{"formula": "dehydroxylated pyrophyllite (Al2Si4O11)", "case": "substitutional nitrogen impurity at the oxygen site (N_O), 2i site at (0.4, 0.18, 0.63)", "xc": "r2SCAN+rVV10 with HSE06 band edges", "ZPL energy for electron capture by the 0 charge state [eV]": 3.89, "structural relaxation energy after a defect of charge 0 captures an electron [eV]": 1.42, "average phonon energy for electron capture in charge state 0 [meV]": 99, "lower bound to the Huang-Rhys S factor for electron capture at a centre in charge state 0": 14.3, "vertical emission energy for radiative electron capture by the 0 state [eV]": 2.48}
{"formula": "KRb3Sr4As4", "sg": "I4mm", "xc": "optPBE-vdW", "effective mass of electrons [m_e]": 0.22}